Simulation summary

r2SCAN gives YbPa3O8 in Pm-3m a total magnetic moment per formula unit of 1.00 μB.

r2SCAN predicts that K2ZnI4 in P21 has a magnetic moment of 0.00 μB/formula unit.

r2SCAN gives ZnY$_{5}$Se$_{4}$ in I4/m, No. 87 a magnetic moment of 0.00 μB/formula unit.

r2SCAN gives Sn$_{2}$RuMn$_{9}$ in P$\bar{3}$m1, No. 164 (remark: the magnetic order is undecided) a total magnetic moment per formula unit of 3.50 μB.